DFT results

## Y4PSe3 [I4/mmm]
r²SCAN results
wavelength of the reflectance dip: 510 nm
R_min at the reflectivity dip: 8 %

## Hf4BTe5 [C2/m]
r2SCAN+rVV10 results
wavelength of the reflectance dip: 400 nm
R_min at the reflectivity dip: 31 %

## Zr2CoPTe [P63/mmc]
r²SCAN results
wavelength of the reflectance dip: 610 nm
R_min at the reflectivity dip: 42 %

## α-ThSi2-type LaSi2
r²SCAN results
wavelength of the reflectance dip: 440 nm
R_min at the reflectivity dip: 45 %

## monoclinic SnLa6S5 [No. 12]
r2SCAN+rVV10 results
wavelength of the reflectance dip: 520 nm
R_min at the reflectivity dip: 23 %

## tetragonal InAu2CaBa [No. 119]
r²SCAN results
wavelength of the reflectance dip: 510 nm
R_min at the reflectivity dip: 49 %